Calculated properties

* GdV2O4 in Fddd, (001) surface: r2SCAN+U+rVV10 (remark: may be polar) surface energy 1.79 J/m2
* Ge in Cu at 800 K: DFT (r2SCAN) free energy of segregation to grain boundaries -0.379 eV, segregation energy at the deepest site -0.565 eV, volume added per dissolved atom 3.68 Å³
* V(SH)S in P2_1/m: r2SCAN+rVV10 mean Bader charge (V) 1.50 e, mean Bader charge (H) 0.10 e, mean Bader charge (S) -0.80 e
* ZnIn2GeO6 in R3: DFT (r2SCAN) (remark: signs depend on the cell's orientation) Pockels coefficient (r13) -3.48 pm/V, Pockels coefficient (r33) -3.17 pm/V, Pockels coefficient (r51) -0.69 pm/V, Pockels coefficient (r11) -0.62 pm/V, Pockels coefficient (r22) -0.32 pm/V, Pockels coefficient (r41) 0.19 pm/V
* hexagonal ErGaO3: r2SCANh formation energy -3.08 eV/atom
* La2YAu in P4mm: DFT (r2SCAN) magnetic moment 0.00 μB/atom
* ilmenite-type NiTiO3, Mo_Ti defect, 1 in 8: r2SCAN+rVV10 (remark: not the ground state; doubtful) substitution energy 4.39 eV
* Y12Co5Bi in Immm: DFT (r2SCAN) largest spin moment within a sphere 1.52 μB